Cu3AsSeS3 in Cm
functional: r²SCAN + SOC
remark: The undoped crystal's own electrons and holes change the coefficient by 10 μV/K or more up to 10²⁰ per cm³ at 300 K, up to 10²¹ at 600 K and up to 10²¹ at 900 K, and the second set's often at heavier doping and lower temperature too. Those values hang on the overlap, and on giving electrons and holes the same relaxation time. r2SCAN can close a real gap. HSE06 gives these bands a gap of 0.39 eV
undoped Seebeck coefficient (third, 300 K): 35 μV/K
undoped Seebeck coefficient (third, 600 K): 76 μV/K
undoped Seebeck coefficient (third, 900 K): 106 μV/K